Computed values

| crystal | symmetry | system | functional | remark | result |
|---|---|---|---|---|---|
| Ge2SiSe4 | P21/c, monoclinic | temperature: 300 K | r2SCAN+rVV10 | - | frequency below which heat is carried (50%) 23 cm-1; frequency below which heat is carried (90%) 54 cm-1 |
| NaCdSe | P-1, triclinic | - | HSE06 | - | computed band gap 1.70 eV |
| MoWO5 | I4mm, tetragonal | - | r²SCAN | - | bulk modulus 157 GPa |
| BaCuInSe3 | Cmcm, orthorhombic | temperature: 300 K | r2SCAN+rVV10 | - | lattice thermal conductivity 1.2 W/(m K); isotopically pure lattice thermal conductivity 1.2 W/(m K); lattice thermal conductivity in 100 nm grains 0.97 W/(m K); lattice thermal diffusivity 0.70 mm²/s; isochoric heat capacity 1.64 MJ/(m³ K); heat capacity weighted anharmonic linewidth percent of frequency 5.1 |
| V4MoS8 | P63/mmc, hexagonal | - | r²SCAN | - | shear modulus 64.8 GPa; Young's modulus 152 GPa; Poisson ratio 0.17; density 4.28 g/cm³; hydrostatic bulk modulus 77.9 GPa; universal anisotropy index 0.04 |
| SrNiAuP | P4/nmm, tetragonal | - | HSE06 | - | computed band gap with spin-orbit coupling 0.00 eV |
| Ti3O | P312, trigonal | - | r²SCAN | without LO-TO splitting | top optical phonon 493 cm⁻¹ |
| SrPdSb2 | Cmcm, orthorhombic | - | r2SCAN+rVV10 | - | states at Fermi level with spin-orbit coupling 0.36 per eV per atom |
| La2TeS2 | P-3m1, trigonal | temperature: 600 K | r2SCAN+rVV10 | - | cubic forces at classical thermal displacements percent of harmonic 26; four phonon percent of heat carrying phonons scattering 15; tunnelling percent of conductivity 4 |
| Fe3Sn2 | Pnma, orthorhombic | - | r²SCAN | - | net spin moment (with spin-orbit coupling) 7.49 μB per formula unit |
| GaAl5N6 | P31m, trigonal | - | r²SCAN | - | volume 10.6 Å³ per atom |
| LuPa2O6 | Immm, orthorhombic | - | r²SCAN | - | states at Fermi level with spin-orbit coupling 0.60 per eV per atom |
| Ca5Zn2Bi | I4/mcm, tetragonal | - | r²SCAN | - | states at the Fermi level per eV per atom of its element (Ca 3d) 0.66; states at the Fermi level per eV per atom of its element (Zn 3d) 0.007; states at the Fermi level per eV per atom of its element (Bi 6s) 0.010; states at the Fermi level per eV per atom of its element (Bi 6p) 0.17 |
| AgVCl6 | R-3, rhombohedral | - | r²SCAN | - | volume 22.8 Å³ per atom |
| RbKAgAs | P21/m, monoclinic | - | r2SCAN+rVV10 | - | quadrupole coupling size (K) 1.42 MHz; highest NQR line (K) 0.751 MHz; field gradient Vzz (Ag) -20.7 ×10²¹ V/m²; field gradient's asymmetry (Ag) 0.18; field gradient Vzz (As) -6.85 ×10²¹ V/m²; field gradient's asymmetry (As) 0.72 |
| C12H36Cl2MoP4 | I-42m | - | r2SCAN+rVV10 | - | site moments (Mo) 1.24 μB; site moments (Cl) 0.07 μB |